Simulation summary

At the PET-OMAD-S (machine-learned potential) level, tetragonal perovskite lead titanate (remark: doubtful: it relaxed to a cell whose proportions differ from the given one's by over 8%) shows a unit cell volume of 63.03 Å³, a number of formula units Z of 1 and a volume per atom of 12.61 Å³.

At the r2SCAN level, tetragonal LiCuMnF6 [P42nm] shows a volume of the conventional unit cell of 203.0 Å³ and a number of formula units Z of 2.

At the r2SCAN+U level, triclinic LiMoP2O7 [P1] shows a cell volume of 135.6 Å³ and a number of atoms in the cell of 11.

At the r2SCAN level, monoclinic SiGe [Cm] shows a unit cell volume of 256.9 Å³ and a number of formula units Z of 6.

According to PBEsol, rhombohedral Sr2PtNiO6 [R-3] has a volume of the conventional unit cell (hexagonal axes, 30 atoms) of 348.8 Å³ and a volume per atom of 11.63 Å³.

At the r2SCAN+D3(BJ) level, C7H5BrTe2 [P21] shows a unit cell volume (30 atoms) of 443.7 Å³.

According to r2SCAN, tetragonal La12Ni2Sn3 [I4/mmm] has a conventional cell volume of 1073 Å³ and a number of atoms in the cell of 34.

At the r2SCAN+D3(BJ)-ATM level, Hg4Te3Se [P-43m] shows a conventional cell volume of 268.1 Å³, a number of formula units Z of 1 and a volume per atom of 33.51 Å³.

According to r2SCAN, monoclinic W3Mo2 [C2/m] has a unit cell volume of 158.6 Å³, a number of atoms in the cell of 10 and a volume per atom of 15.86 Å³.

At the rev-vdW-DF2 level, monoclinic Sn2SSe2Te [Pm] shows a cell volume V of 161.5 Å³, a number of atoms in the cell of 6 and a volume per atom of 26.92 Å³.

At the r2SCAN level, trigonal LaTh2 [P-3m1] shows a conventional cell volume (Z = 2) of 200.9 Å³.

At the r2SCAN+rVV10 level, trigonal sodium lanthanum sulfide (NaLaS2) [P-3m1] shows a unit cell volume of 305.2 Å³ and a number of formula units Z of 3.

At the r2SCAN level, Rb2InGaAs2O [Cm] shows a unit-cell volume (14 atoms) of 366.6 Å³.

According to r2SCAN, orthorhombic Sc3Se2S [Immm] has a cell volume V (Z = 2) of 235.3 Å³.

At the r2SCAN level, orthorhombic In2Ta2O5 [Immm] shows a cell volume V (Z = 2) of 326.0 Å³.

According to r2SCAN+rVV10, Li5Ba2Cd12 [R-3m] has a volume of the conventional unit cell (hexagonal axes) of 1292 Å³ and a number of atoms in the cell of 57.

According to HSE06, triclinic Hg6S2Te3Se [P1] has a cell volume (Z = 1) of 373.2 Å³.

At the r2SCAN+U level, Gd2Mo3O12 [P-421m] shows a cell volume (34 atoms) of 590.2 Å³.

At the r2SCAN level, NaLi5As2 [P4/nmm] shows a unit cell volume of 245.8 Å³, a number of atoms in the cell of 16 and a volume per atom of 15.36 Å³.

According to r2SCAN+rVV10, triclinic C18H16CdN14O2 [P-1] has a unit cell volume of 485.5 Å³ and a number of atoms in the cell of 51.

According to SevenNet-l3i5 (machine-learned potential), orthorhombic TaNbW2O8 [Cmm2] (remark: doubtful: it relaxed to a cell whose proportions differ from the given one's by over 8%) has a cell volume V of 303.2 Å³ and a number of formula units Z of 2.

At the PBE+U level, Eu2Pt6As3 [I41/amd] shows a unit cell volume (Z = 4) of 868.1 Å³.

According to r2SCAN, trigonal Ca3ZrTi2(BO3)6 [P-3] has a cell volume V of 322.2 Å³, a number of formula units Z of 1 and a volume per atom of 10.74 Å³.

At the r2SCAN level, trigonal V2Ru3In [P-3m1] shows a volume of the unit cell (6 atoms) of 86.40 Å³.